Calculated properties

Formula  Symmetry  Functional  Result
zirconium scandium aluminum nitride Zr₁₂ScAl₅N₆  P6̄2m, #189  r2SCAN meta-GGA  volume of the conventional unit cell 400.7 Å³; number of formula units Z 1
Al2SeS  R3m  PBEsol+D3  volume of the conventional unit cell (hexagonal axes) 269.4 Å³; number of formula units Z 3; volume per atom 22.45 Å³